With r²SCAN+U, we obtain for triclinic CuTl2NaF8 (P-1) an E above hull of 72 meV/atom, an electronic DOS g(EF) of 0.11 per eV per atom, a bare linear specific-heat coefficient γb of 3.1 mJ/(mol K²), a calculated density of 6.49 g/cm3 and a ΔEf with SOC of -2.076 eV/atom.
With r²SCAN+rVV10, we obtain for monoclinic Nb2AlTe4 (P21/c) an E above hull of 0.0 meV/atom, a cohesive energy of the solid of 4.48 eV/atom, an electronic DOS g(EF) of 0.37 per eV per atom, a bare linear specific-heat coefficient γb of 6.02 mJ/(mol K²), a calculated density of 6.45 g/cm3 and a ΔEf with SOC of -0.577 eV/atom.
With DFT (r2SCAN), we obtain for trigonal Mn9Zr2Hf (P3m1) an E above hull of 36 meV/atom, a cohesive energy of the solid of 4.00 eV/atom, an electronic DOS g(EF) of 0.71 per eV per atom, a bare linear specific-heat coefficient γb of 20.0 mJ/(mol K²), a calculated density of 7.42 g/cm3 and a ΔEf with SOC of -0.098 eV/atom.
With DFT (r2SCAN), we obtain for orthorhombic Fe2YGeC (Cmcm) an E above hull of 33 meV/atom, a cohesive energy of the solid of 5.36 eV/atom, an electronic DOS g(EF) of 0.26 per eV per atom, a bare linear specific-heat coefficient γb of 3.10 mJ/(mol K²) and a calculated density of 6.67 g/cm3.